Simulation summary

DFT (PBEsol) run on tau-boride Al3B6Co20 finished: λtr (minority spin) = 0.63